At the r²SCAN level, MgAg₈ [I4/mmm] shows a mean Bader charge (Mg) of 1.57 e and a mean Bader charge (Ag) of -0.20 e.
According to r2SCAN+rVV10, C14H14N2 [P-1] has a mean Bader charge (C) of 0.04 e, a mean Bader charge (H) of 0.08 e and a mean Bader charge (N) of -0.83 e.
At the r2SCAN+U level, SrFeIrO₆ [P312] shows a mean Bader charge (Sr) of 1.71 e, a mean Bader charge (Fe) of 1.96 e, a mean Bader charge (Ir) of 2.31 e and a mean Bader charge (O) of -1.00 e.
According to r2SCAN+rVV10, IrVTe₄ [Cm] has a mean Bader charge (Ir) of -0.46 e, a mean Bader charge (V) of 1.13 e and a mean Bader charge (Te) of -0.17 e.
According to r²SCAN, Zr₂InB₂ [Cmmm] has a mean Bader charge (Zr) of 1.42 e, a mean Bader charge (In) of -0.75 e and a mean Bader charge (B) of -1.04 e.
At the r²SCAN level, Nb₂FeSi₂ [C2/m] shows a mean Bader charge (Nb) of 1.04 e, a mean Bader charge (Fe) of -0.61 e and a mean Bader charge (Si) of -0.74 e.
At the r²SCAN level, Rh2B [Pnma] shows a mean Bader charge (Rh) of -0.11 e and a mean Bader charge (B) of 0.22 e.
According to r²SCAN, GaAlTeO₆ [P4₂nm] has a mean Bader charge (Ga) of 2.07 e, a mean Bader charge (Al) of 2.60 e, a mean Bader charge (Te) of 3.50 e and a mean Bader charge (O) of -1.36 e.
According to r²SCAN, TiVGaN [P3̄m1] has a mean Bader charge (Ti) of 1.44 e, a mean Bader charge (V) of 1.20 e, a mean Bader charge (Ga) of -0.82 e and a mean Bader charge (N) of -1.82 e.
At the r²SCAN level, Sr₄RhPt [C2/c] shows a mean Bader charge (Sr) of 1.09 e, a mean Bader charge (Rh) of -2.02 e and a mean Bader charge (Pt) of -2.35 e.